Simulation summary

Crystal; Symmetry; Case; Functional; Remark; μn computed using full matrix elements [cm² V⁻¹ s⁻¹]
CaO (burnt lime); -; -; full matrix elements in PBEsol, on HSE06's bands; -; 92
MoSeS (molybdenum sulfoselenide); #164; -; full matrix elements in PBEsol, on HSE06's bands; -; 77
CuK₂P; #63; -; full matrix elements in PBEsol, on HSE06's bands; -; 58
AgHg2AlS4; I-42m; -; full matrix elements in PBEsol, on HSE06's bands; -; 340
AlSi₂P; #160; carriers: electrons; full matrix elements in PBEsol, on HSE06's bands; not converged; 620